{"formula": "ZrGe3Si2N8", "sg": "Pm, #6", "xc": "PBE", "conventional cell volume [Å³]": 178.8, "number of formula units Z": 1}